Computed values

Pb7SeTe6 (I4/mmm, No. 139), neutral lead vacancy defect (site 3 of 4), supercell size: 28 atoms, reference: pure elements; r2SCAN+rVV10 (remark: doubtful: it includes the strain energy of another functional's geometry); defect formation energy 2.1 eV